First-principles data

1. BaCu₂SnS₄ (copper barium tin sulfide) (C2), mobile holes (h⁺): r²SCAN with spin–orbit coupling (remark: The undoped crystal's own electrons and holes change the coefficient by 10 μV/K or more up to 10¹⁸ per cm³ at 900 K, and the second set's often at heavier doping and lower temperature too. Those values hang on the gap, and on giving electrons and holes the same relaxation time. r2SCAN usually makes a gap too narrow. HSE06 gives these bands a gap of 2.13 eV) thermopower S with 1e+18 carriers/cm³ at 900 K 726 μV/K, thermopower S with 1e+19 carriers/cm³ at 900 K 590 μV/K, thermopower S with 1e+20 carriers/cm³ at 900 K 392 μV/K, thermopower S with 1e+21 carriers/cm³ at 900 K 196 μV/K
2. CaF₂ (calcium difluoride) (Fm3̄m), electron transport: r²SCAN with spin–orbit coupling thermopower S with 1e+18 carriers/cm³ at 900 K -563 μV/K, thermopower S with 1e+19 carriers/cm³ at 900 K -366 μV/K, thermopower S with 1e+20 carriers/cm³ at 900 K -180 μV/K
3. Ag₃AsS₄ (silver tetrathioarsenate) (P4̄3n), mobile holes (h⁺): HSE06 with spin–orbit coupling thermopower S with 1e+18 carriers/cm³ at 900 K 764 μV/K, thermopower S with 1e+19 carriers/cm³ at 900 K 567 μV/K, thermopower S with 1e+20 carriers/cm³ at 900 K 369 μV/K, thermopower S with 1e+21 carriers/cm³ at 900 K 173 μV/K
4. Li2TeO3 (C2/c), electrons: r²SCAN with spin–orbit coupling thermopower S with 1e+18 carriers/cm³ at 900 K -721 μV/K, thermopower S with 1e+19 carriers/cm³ at 900 K -522 μV/K, thermopower S with 1e+20 carriers/cm³ at 900 K -324 μV/K, thermopower S with 1e+21 carriers/cm³ at 900 K -129 μV/K
5. β-lithium metatitanate, electron transport: r²SCAN with spin–orbit coupling thermopower S with 1e+18 carriers/cm³ at 900 K -831 μV/K, thermopower S with 1e+19 carriers/cm³ at 900 K -633 μV/K, thermopower S with 1e+20 carriers/cm³ at 900 K -435 μV/K, thermopower S with 1e+21 carriers/cm³ at 900 K -242 μV/K
6. monoclinic zirconium(IV) molybdate (C2/c), mobile holes (h⁺): r²SCAN with spin–orbit coupling thermopower S with 1e+18 carriers/cm³ at 900 K 845 μV/K, thermopower S with 1e+19 carriers/cm³ at 900 K 646 μV/K, thermopower S with 1e+20 carriers/cm³ at 900 K 448 μV/K, thermopower S with 1e+21 carriers/cm³ at 900 K 251 μV/K
7. Y₂MoSiO₈ (I4̄), mobile holes (h⁺): HSE06 with spin–orbit coupling (remark: The holes are so heavy that they may hop rather than move in bands, which the calculation assumes) thermopower S with 1e+18 carriers/cm³ at 900 K 889 μV/K, thermopower S with 1e+19 carriers/cm³ at 900 K 690 μV/K, thermopower S with 1e+20 carriers/cm³ at 900 K 492 μV/K, thermopower S with 1e+21 carriers/cm³ at 900 K 293 μV/K
8. strontium feldspar (SrAl₂Si₂O₈), electron transport: r²SCAN with spin–orbit coupling thermopower S with 1e+18 carriers/cm³ at 900 K -540 μV/K, thermopower S with 1e+19 carriers/cm³ at 900 K -343 μV/K, thermopower S with 1e+20 carriers/cm³ at 900 K -160 μV/K
9. Ba₂Se₃S (P1), electron transport: r²SCAN with spin–orbit coupling (remark: The undoped crystal's own electrons and holes change the coefficient by 10 μV/K or more up to 10¹⁸ per cm³ at 900 K, and the second set's often at heavier doping and lower temperature too. Those values hang on the gap, and on giving electrons and holes the same relaxation time. r2SCAN usually makes a gap too narrow. HSE06 gives these bands a gap of 1.67 eV) thermopower S with 1e+18 carriers/cm³ at 900 K -653 μV/K, thermopower S with 1e+19 carriers/cm³ at 900 K -497 μV/K, thermopower S with 1e+20 carriers/cm³ at 900 K -299 μV/K, thermopower S with 1e+21 carriers/cm³ at 900 K -107 μV/K
10. chalcopyrite cadmium germanium diarsenide, mobile holes (h⁺): r²SCAN with spin–orbit coupling (remark: The undoped crystal's own electrons and holes change the coefficient by 10 μV/K or more up to 10¹⁹ per cm³ at 600 K and up to 10¹⁹ at 900 K, and the second set's often at heavier doping and lower temperature too. Those values, of which some even have their sign reversed, hang on the gap, and on giving electrons and holes the same relaxation time. r2SCAN usually makes a gap too narrow. HSE06 gives these bands a gap of 0.52 eV) thermopower S with 1e+18 carriers/cm³ at 900 K -60 μV/K, thermopower S with 1e+19 carriers/cm³ at 900 K 194 μV/K, thermopower S with 1e+20 carriers/cm³ at 900 K 226 μV/K, thermopower S with 1e+21 carriers/cm³ at 900 K 106 μV/K